At the r2SCAN meta-GGA level, Hf<sub>3</sub>Cr<sub>2</sub>Ga<sub>6</sub>(102) (Pmmn, No. 59) shows a surface formation energy of 1.62 J/m^2.
At the r2SCAN+rVV10 level, Sn<sub>4</sub>BiSb<sub>5</sub> (I4/mmm, No. 139) shows a calculated SOC-corrected band gap of 0.00 eV.
According to r2SCAN meta-GGA, Ba<sub>4</sub>ZnIn<sub>3</sub> (P4/mmm, No. 123) has an EFG tensor eigenvalue V<sub>zz</sub> for Zn of 0.91 ×10²¹ V/m², an EFG asymmetry parameter η at the Zn site of 0.00, a Zn NQCC (absolute value) of 2.68 MHz and a highest Zn NQR frequency of 0.803 MHz.
According to r2SCAN+rVV10 with HSE06 band edges, Se vacancy in W3Te2Se4 (P-6m2) (site 2g at 0 0 0.25) (remark: further charges may be stable) has a zero-phonon energy for hole capture at a centre of charge -1 of 0.82 eV, a d<sub>FC</sub> (hole capture, initial charge state -1) of 0.11 eV, a mean phonon energy ħω for hole capture at q = -1 of 17 meV, a lower bound on the HR factor for hole capture at charge -1 of 6.5, a classical activation energy for non-radiative capture of a hole by the defect with charge -1 of 1.18 eV and an emission maximum assuming radiative hole capture by a center of charge -1 of 0.71 eV.
According to r2SCAN+U, LaCrRuO6 (P-1) has a maximum sphere-projected spin moment of 1.70 μB.
According to r2SCAN meta-GGA, Cu<sub>3</sub>IrO<sub>5</sub> (P6<sub>3</sub>/mmc, No. 194) (remark: the magnetic order is undecided) has a net spin moment of 0.14 Bohr magnetons per atom.
At the HSE06 hybrid DFT level, Sc<sub>3</sub>Ga(311) (Pm-3m, No. 221) (film thickness 7.8 Å) shows a workfunction of 3.34 eV.
According to r2SCAN meta-GGA, TlAs(201) (C2/m, No. 12) has a workfunction of 3.75 eV.
At the r2SCAN+rVV10 level, a-(SiO<sub>2</sub>)<sub>0.768</sub>(TiO<sub>2</sub>)<sub>0.179</sub>(B<sub>2</sub>O<sub>3</sub>)<sub>0.053</sub> (remark: a learned potential made the glass) shows a density of 2.409 g/cm3, a Young's modulus (Y) of 58.989 GPa, an average cation coordination number of 4.000, an average nearest-neighbor bond length of 1.642 Å and a formation energy of -2.964 eV per atom.
According to r2SCAN + SOC, Ba<sub>2</sub>Ca<sub>2</sub>Bi<sub>2</sub>Se (I4/mmm, No. 139) has a VB spin splitting of 0.00 meV, a spin-splitting parameter α of the valence band of 0.00 eV Å, a SOC-induced conduction-band spin splitting of 0.00 meV and a spin-splitting strength α in the conduction band of 0.00 eV Å.
At the r2SCAN meta-GGA level, Rh<sub>5</sub>Cu<sub>2</sub>SiB<sub>2</sub> (P4/mbm, No. 127) shows a ΔH<sub>f</sub> of -0.39 eV per atom.
At the r2SCAN meta-GGA level, rubidium calcium carbonate fluoride (P-62m, No. 189) shows an electron effective mass of 0.61 m_e.
At the r2SCAN meta-GGA level, In<sub>2</sub>HfTeO<sub>8</sub> (Cmmm, No. 65) shows a Hf NQCC (absolute value) of 4122 MHz, a highest Hf NQR frequency of 826 MHz, an EFG tensor eigenvalue V<sub>zz</sub> for Te of 2.90 ×10²¹ V/m² and an EFG asymmetry parameter η at the Te site of 0.67.
At the the study of a defect (r2SCAN, against HSE06's band edges) level, nitrogen on the oxygen site (N<sub>O</sub>) in Ag<sub>2</sub>ZrSiO<sub>5</sub> (Pnma, No. 62) shows an E<sub>form</sub> (mid-gap Fermi level, growth conditions favoring the defect) of 5.27 eV.
According to r2SCAN+rVV10, TlIn3Br4 (Cmmm) has a d<sub>NN</sub>(In–Br) of 3.27 Å and a d<sub>NN</sub>(Tl–Br) of 3.29 Å.
At the DFT (PBEsol) level, lanthanum nitride (P6<sub>3</sub>/mmc, No. 194) shows a frequency of the lowest Γ-point optical mode (negative values denote imaginary frequencies) of -239.5 cm⁻¹.
According to r2SCAN+rVV10, C<sub>7</sub>H<sub>5</sub>NO<sub>5</sub>Pb (P2<sub>1</sub>/c, No. 14) has an elastic constant C<sub>46</sub> of 2.1 GPa.
At the HSE06 hybrid DFT level, NaCeSeS (R3m, No. 160) shows a calculated minimum direct band gap of 2.94 eV.
According to r2SCAN meta-GGA, B33 HfNi (Cmcm) has a Drude plasma frequency of 3.89 eV, a root-mean-square Fermi velocity of 4.13 ×10⁵ m/s, a ρ·λ of 14.3 ×10⁻¹⁶ Ω m², a plasma frequency along the direction where it is lowest of 3.59 eV, a maximum plasma energy ħω_p of 4.32 eV and an electrical resistivity times electron mean free path (ρ·λ) for transport along the best axis of 11.7 ×10⁻¹⁶ Ω m².
According to r2SCAN+rVV10, amorphous Ge46Ga12As11Se31 (remark: a learned potential made the glass; its conductivities tend to be high) has an amorphous limit of thermal conductivity (Cahill–Pohl) at 300 K of 0.48 W/m·K, a Cahill minimum lattice thermal conductivity κ<sub>min</sub> at high temperature of 0.49 W/m·K, a compressional wave velocity of 3.51 km/s and a shear sound velocity of 2.00 km/s.
At the r2SCAN+rVV10 level, a 2D sheet of 2H-tungsten ditelluride (number of layers: 4) shows a cleaving energy of 0.38 J/m^2.
At the r2SCAN with HSE06 band edges level, S vacancy in GeS2 (I-42d) (in the growth that favours it most) shows a formation energy at the VBM for charge state +2 of -0.72 eV, a formation energy at the VBM for charge state +1 of 0.71 eV, a formation energy at the VBM for charge state 0 of 0.98 eV, a formation energy at the VBM for charge state -1 of 3.27 eV and a formation energy at the VBM for charge state -2 of 5.86 eV.
According to PET-OMat-S (machine-learned potential), chalcopyrite silver gallium telluride has a ΔH<sub>f</sub> of -0.29 eV per atom. In experiments on AgGaTe2 (I-42d), the formation enthalpy is -140.2 kJ/mol.
At the r2SCAN meta-GGA level, Cs2Zn3ScF12 (R-3m) shows a d<sub>NN</sub>(Zn–F) of 1.94 Å, a d<sub>NN</sub>(Sc–F) of 2.02 Å and a d<sub>NN</sub>(Cs–F) of 3.19 Å.